| crystal | space group | functional | remark | result |
|---|---|---|---|---|
| rock salt hafnium nitride | - | PBE | - | unit cell volume (Z = 4) 92.10 Å³ |
| Ag6P2O6SeS | R3, no. 146 | LDA | - | unit cell volume (hexagonal axes) 755.9 Å³; number of atoms in the cell 48 |
| niobium dioxide | Pa-3, no. 205 | r²SCAN | - | unit cell volume 129.1 Å³; number of atoms in the cell 12 |
| TiTaAlC | P63mc, no. 186 | PET-MAD-S 1.6 (machine-learned potential) | - | unit cell volume (8 atoms) 111.5 Å³ |
| InPd6Te | P4/mmm | optB88-vdW | - | unit cell volume 137.0 Å³; number of formula units Z 1 |
| HfZrO4 | Cmmm | r²SCAN | - | unit cell volume 151.7 Å³; number of atoms in the cell 12; volume per atom 12.64 Å³ |
| NiSi3 | P-3m1 | r²SCAN | - | unit cell volume (Z = 20) 1189 Å³; volume per atom 14.86 Å³ |
| TmAgTe2 | P-3m1, no. 164 | r2SCAN+rVV10 | - | unit cell volume (4 atoms) 110.6 Å³; volume per atom 27.64 Å³ |
| Nb2Zn | P4/nmm | r²SCAN | - | unit cell volume (6 atoms) 102.1 Å³ |
| ScZrFeCo | P4mm, no. 99 | HSE06 | - | unit cell volume 61.61 Å³; number of atoms in the cell 4 |
| TaCu3 | P63/mmc | PET-OMat-S (machine-learned potential) | - | unit cell volume 107.9 Å³; number of formula units Z 2 |
| CsMnVCl6 | P312, no. 149 | MACE-MPA-0 (machine-learned potential) | - | unit cell volume (Z = 1) 292.2 Å³; volume per atom 32.47 Å³ |
| Ta3Al5 | Cmmm, no. 65 | PBEsol | - | unit cell volume 256.9 Å³; number of formula units Z 2; volume per atom 16.05 Å³ |
| K3Cu3P2 | R-3m | r²SCAN | - | unit cell volume (hexagonal axes, 24 atoms) 555.1 Å³; volume per atom 23.13 Å³ |
| Ag8In3Sn | R3m, no. 160 | optPBE-vdW | - | unit cell volume (hexagonal axes) 764.3 Å³; number of atoms in the cell 36 |
| Ca2ZrVO6 | P-1, no. 2 | PBE+U | - | unit cell volume (20 atoms) 246.0 Å³; volume per atom 12.30 Å³ |
| UOs2Be2 | I4/mmm, no. 139 | r²SCAN | - | unit cell volume (Z = 2) 145.6 Å³ |
| Ti2NbPd | Fm-3m, no. 225 | r²SCAN | - | unit cell volume 255.8 Å³; number of atoms in the cell 16 |
| BaSrTa2N2O4 | Cm, no. 8 | HSE06 | doubtful | unit cell volume (20 atoms) 268.9 Å³ |
| Mg4Rh2PtAu | R-3m, no. 166 | SevenNet-0 (machine-learned potential) | - | unit cell volume (hexagonal axes) 382.7 Å³; number of atoms in the cell 24 |
| TiCu2P2 | P-3m1, no. 164 | r²SCAN | - | unit cell volume 71.20 Å³; number of formula units Z 1; volume per atom 14.24 Å³ |
| WZ indium phosphide | - | SevenNet-l3i5 (machine-learned potential) | - | unit cell volume (4 atoms) 105.8 Å³ |
| BiCoGeO5 | P212121, no. 19 | r2SCAN+U+rVV10 | - | unit cell volume (Z = 4) 351.4 Å³ |
| C12H12S4 | P21/c | HSE06+D3(BJ) | - | unit cell volume 1132 Å³; number of formula units Z 4 |